Q: What does r2SCAN give for LaPdCu [C2/m]?
A: The unit cell volume is 251.6 Å³, the number of formula units Z is 4 and the volume per atom is 20.97 Å³.

Q: What does r2SCAN give for SnGeSi2 [P-3]?
A: The unit cell volume (80 atoms) is 1938 Å³.

Q: What does PBEsol give for AlNiRuTi [F-43m, #216]?
A: The unit cell volume (16 atoms) is 209.2 Å³ and the volume per atom is 13.08 Å³.

Q: What does r2SCAN+rVV10 give for Mn<sub>3</sub>HgTe<sub>4</sub> [P-4m2, #115]?
A: The conventional cell volume (8 atoms) is 253.8 Å³.

Q: What does PBE give for Sr3Ti2SnO9 [P-3m1]?
A: The unit cell volume is 191.8 Å³ and the number of formula units Z is 1.

Q: What does r2SCAN give for Ta3WC2 [P3m1]?
A: The cell volume (Z = 1) is 80.65 Å³.

Q: What does GFN1-xTB (tight binding) give for CdPb<sub>3</sub>Se<sub>4</sub> [R-3m, #166]?
A: The conventional cell volume (hexagonal axes, 24 atoms) is 616.9 Å³.

Q: What does r2SCAN+rVV10 give for rock-salt ScSb?
A: The unit cell volume (8 atoms) is 201.2 Å³.

Q: What does SevenNet-0 (machine-learned potential) give for Al<sub>2</sub>Cu<sub>2</sub>MgCa [P-3m1, #164]?
A: The volume of the unit cell (6 atoms) is 111.6 Å³.

Q: What does r2SCAN+rVV10 give for Sr6PtBi2 [P-62m]?
A: The unit cell volume is 323.1 Å³ and the number of atoms in the cell is 9.

Q: What does SevenNet-l3i5 (machine-learned potential) give for InGaN2 [R-3m]?
A: The unit cell volume (hexagonal axes) is 137.1 Å³, the number of formula units Z is 3 and the volume per atom is 11.42 Å³.

Task: estimate the LDA result for VTa<sub>3</sub> [Fm-3m, #225].
Answer: unit cell volume 257.7 Å³, number of atoms in the cell 16 and volume per atom 16.11 Å³

Q: What does r2SCAN give for NaKS [P-43m, #215]?
A: The unit cell volume (12 atoms) is 338.5 Å³.

Q: What does r2SCAN give for GaFe<sub>2</sub>Mg<sub>3</sub> [Fd-3m, #227]?
A: The unit-cell volume (Z = 16) is 1662 Å³.

Q: What does r2SCAN+rVV10 give for AsP<sub>3</sub> [Pm, #6]?
A: The cell volume V (4 atoms) is 71.48 Å³.

Task: estimate the CHGNet 0.3.0 (machine-learned potential) result for CeVO4 [I41/a].
Answer: volume of the conventional unit cell 315.9 Å³ and number of formula units Z 4